Formula & Symmetry & System & Theory & Remark & Result \\
\hline
Ag2HgSiS4 & Pmn21 & P on Si's site, in the growth that favours it most & r²SCAN with HSE06 band edges & - & energy of formation for net charge +1 with the electron chemical potential at the VBM -0.57 eV; energy of formation for net charge 0 with the electron chemical potential at the VBM 1.07 eV; energy of formation for net charge -1 with the electron chemical potential at the VBM 2.79 eV \\
Ba3TiS5 & #140 & interstitial Ti, growth conditions most conducive to defect formation & r²SCAN+rVV10 with HSE06 band edges & further charges may be stable & energy of formation for net charge +4 with the electron chemical potential at the VBM -0.46 eV; energy of formation for net charge +3 with the electron chemical potential at the VBM -0.68 eV; energy of formation for net charge +2 with the electron chemical potential at the VBM 0.09 eV; energy of formation for net charge +1 with the electron chemical potential at the VBM 1.46 eV \\
AgCuHgGeS4 & #82 & Mg-for-Cu substitution, growth conditions most conducive to defect formation & r²SCAN with HSE06 band edges & - & energy of formation for net charge +1 with the electron chemical potential at the VBM -0.31 eV; energy of formation for net charge 0 with the electron chemical potential at the VBM 0.72 eV \\
AgCuAl2S4 & #121 & Al vacancy, growth conditions most conducive to defect formation & r²SCAN with HSE06 band edges & - & energy of formation for net charge -2 with the electron chemical potential at the VBM 3.72 eV; energy of formation for net charge -3 with the electron chemical potential at the VBM 5.60 eV \\
Li4UO5 & #87 & N-for-O substitution, 2b lattice site, (x, y, z) = (0, 0, 0.5), growth limit where this defect forms most easily & r²SCAN with HSE06 band edges & - & energy of formation for net charge +1 with the electron chemical potential at the VBM 2.32 eV; energy of formation for net charge 0 with the electron chemical potential at the VBM 3.37 eV; energy of formation for net charge -1 with the electron chemical potential at the VBM 5.03 eV \\
Tl2HfSe3 & #11 & N-for-Se substitution, Wyckoff 2e, fractional coordinates (0.69, 0.25, 0.01), defect formation energy minimized over allowed chemical potentials & r²SCAN+rVV10 with HSE06 band edges & - & energy of formation for net charge 0 with the electron chemical potential at the VBM 1.05 eV; energy of formation for net charge -1 with the electron chemical potential at the VBM 1.05 eV \\
KErO2 & R-3m & C on O's site, in the growth that favours it most & r²SCAN with HSE06 band edges & further charges may be stable & energy of formation for net charge +4 with the electron chemical potential at the VBM -3.99 eV; energy of formation for net charge +1 with the electron chemical potential at the VBM 2.41 eV; energy of formation for net charge 0 with the electron chemical potential at the VBM 4.51 eV; energy of formation for net charge -1 with the electron chemical potential at the VBM 8.03 eV; energy of formation for net charge -2 with the electron chemical potential at the VBM 12.35 eV \\
CaZn2As2 & #164 & Li-for-Zn substitution, growth conditions most conducive to defect formation & r²SCAN with HSE06 band edges & - & energy of formation for net charge 0 with the electron chemical potential at the VBM -0.06 eV; energy of formation for net charge -1 with the electron chemical potential at the VBM -0.04 eV \\
BiTa7O19 & #188 & H interstitial defect, growth conditions most conducive to defect formation & r²SCAN with HSE06 band edges & - & energy of formation for net charge +1 with the electron chemical potential at the VBM -2.11 eV; energy of formation for net charge -1 with the electron chemical potential at the VBM 5.17 eV \\
K2Cd(SeO3)2 & #166 & O vacancy, growth conditions most conducive to defect formation & r²SCAN with HSE06 band edges & - & energy of formation for net charge +1 with the electron chemical potential at the VBM -0.80 eV; energy of formation for net charge 0 with the electron chemical potential at the VBM 1.44 eV \\
CaCu2S2 & P-3m1 & Mg on Cu's site, in the growth that favours it most & r²SCAN with HSE06 band edges & - & energy of formation for net charge +1 with the electron chemical potential at the VBM 0.35 eV; energy of formation for net charge 0 with the electron chemical potential at the VBM 2.75 eV \\
Nd(IO3)3 & P21/c & Hf on Nd's site, in equilibrium with the phases into which the crystal would decompose & r²SCAN with HSE06 band edges & - & energy of formation for net charge 0 with the electron chemical potential at the VBM 3.15 eV; energy of formation for net charge -1 with the electron chemical potential at the VBM 5.83 eV \\
Tb2Ti2O5S2 & #139 & H interstitial defect, growth conditions most conducive to defect formation & r²SCAN with HSE06 band edges & - & energy of formation for net charge +1 with the electron chemical potential at the VBM 0.11 eV; energy of formation for net charge -1 with the electron chemical potential at the VBM 3.61 eV \\
Rb2Cd(SeO3)2 & #166 & F-for-O substitution, growth conditions most conducive to defect formation & r²SCAN with HSE06 band edges & - & energy of formation for net charge +1 with the electron chemical potential at the VBM -1.20 eV; energy of formation for net charge 0 with the electron chemical potential at the VBM 1.30 eV; energy of formation for net charge -1 with the electron chemical potential at the VBM 4.83 eV \\
AgCuGeSe3 & #9 & N-for-Se substitution, Wyckoff 4a (0.37, 0.07, 0.63), at the chemical potential limit that most favors the defect & r²SCAN with HSE06 band edges & - & energy of formation for net charge 0 with the electron chemical potential at the VBM 2.59 eV; energy of formation for net charge -1 with the electron chemical potential at the VBM 2.75 eV \\
Cu2HfTe3 & #12 & Cu-on-Hf antisite defect, growth conditions most conducive to defect formation & r²SCAN with HSE06 band edges & - & energy of formation for net charge -1 with the electron chemical potential at the VBM 1.33 eV; energy of formation for net charge -3 with the electron chemical potential at the VBM 2.03 eV \\